Simulation summary

CeAuBr6 (C2/m, #12); r2SCAN+rVV10; energy above hull: 90 meV/atom; cohesive energy: 3.22 eV/atom; density: 5.16 g/cm³; formation energy with spin-orbit coupling: -1.087 eV/atom
ZrCoIrAl (F-43m); r²SCAN; elastic constant (C11): 276 GPa; elastic constant (C12): 144 GPa; elastic constant (C44): 103 GPa
CrNp2Cl8 (C2/m, #12); r2SCAN+U+rVV10; mean electron mass: 28.00 electron masses
Na2CaHgSb2 (Pmc21); r2SCAN+rVV10; hole mass (along a): 0.11 m_e; hole mass (along c): 0.92 m_e; hole mass (along b): 25 m_e
Sn(100) deposited on Nb2O5(100) (B-type pentoxide structure); r2SCAN+rVV10; spacing: 2.34 Å
Zn4CuSi (P4/mmm, #123); HSE06; volume: 16.5 Å³ per atom
Zr2TiB6 (P6/mmm, #191); phonons alone in PBEsol, at 300 K; mean free path of electrons at 300 K: 44.7 nm
CaYGaGe (Amm2); r²SCAN; shear modulus: 45.3 GPa; Young's modulus: 110 GPa; Poisson ratio: 0.21; density: 4.68 g/cm³; hydrostatic bulk modulus: 62.5 GPa; universal anisotropy index: 0.18
chalcopyrite MgSiAs2 (I-42d), +3% biaxial strain in the (001) plane; r2SCAN+D3(BJ); volume: 23.3 Å³ per atom
PdIn5S8 (F-43m, #216); r²SCAN; energy of formation: -0.67 eV per atom
CsZn4PAs2 (P4/mmm, #123); WC; computed band gap: 0.00 eV
Pd2Ag7 (P-31m, #162); PBEsol; shear modulus (Hill average): 40.02 GPa; Young's modulus (Hill average): 109.3 GPa; elastic constant C11: 206.2 GPa; elastic constant C12: 108.7 GPa; elastic constant C13: 93.29 GPa; elastic constant C33: 220.0 GPa
huntite-type YCr3(BO3)4; r2SCAN+U; electron density of states mass: 2.5 m_e; effective density of conduction states at 300 K: 1e+20 per cm³; distance to the next conduction band of its spin: 0.03 eV; distance to the conduction bottom of the other spin: 0.76 eV; hole mass: 3.7 m_e; hole density of states mass: 3.2 m_e
La5Ir2In2 (Cmce, #64); r²SCAN; states at the Fermi level: 0.74 per eV per atom
Li2AgBrCl2 (Cmc21, #36); r²SCAN; distance to the next valence band: 0.00 eV
CaPtZnSi2 (I-4m2, #119); r²SCAN; resistivity times mean free path along worst axis: 16.0 ×10⁻¹⁶ Ω m²
Ni2Rh (P21/m, #11); r²SCAN; volume: 11.8 Å³ per atom
tetragonal LaOF, samarium on the lanthanum site; r2SCAN with HSE06 band edges; zero phonon line (hole capture at charge -1): 5.53 eV; relaxation energy (hole capture at charge -1): 0.88 eV; mean phonon energy (hole capture at charge -1): 47 meV; lower bound on the Huang Rhys factor (hole capture at charge -1): 18.8; classical barrier to nonradiative capture (hole capture at charge -1): 6.12 eV; emission peak if radiative (hole capture at charge -1): 4.65 eV
ScCu4In (F-43m), holes; HSE06 + SOC; highest power factor over relaxation time (300 K): 25 ×10¹⁰ W/(m K² s); highest power factor over relaxation time (600 K): 84 ×10¹⁰ W/(m K² s); highest power factor over relaxation time (900 K): 130 ×10¹⁰ W/(m K² s)
InTeS (P21/c, #14); HSEsol; net moment: 0.00 μB per atom
Ca2MgH6 (P-3m1, #164); PET-OMAD-S (machine-learned potential); elastic constant C44: 48.04 GPa; Poisson's ratio (Hill average): 0.199; longitudinal speed of sound in a polycrystal: 7.112 km/s; transverse speed of sound in a polycrystal: 4.360 km/s; elastic Debye temperature: 663.9 K
SnMoF6 (C2/m, #12); r2SCAN+U shifted to the HSE06 gap; computed onset above band gap: 2.54 eV; onset of direct absorption at 10 per μm: 4.83 eV; direct absorption at 589 nm: 0.092 per μm; efficiency of an ideal solar cell 0.5 μm thick by direct absorption: 3.2 %
Hf4NbC4 (I4/m, #87); r²SCAN; elastic constant (C11): 419 GPa; elastic constant (C12): 83.6 GPa; elastic constant (C13): 126 GPa; elastic constant (C33): 408 GPa; elastic constant (C44): 124 GPa; elastic constant (C66): 166 GPa
CrThS3 (Pnma, #62), (010) surface, a half-occupied layer of Cr termination above S; r²SCAN; surface energy: 0.85 J/m²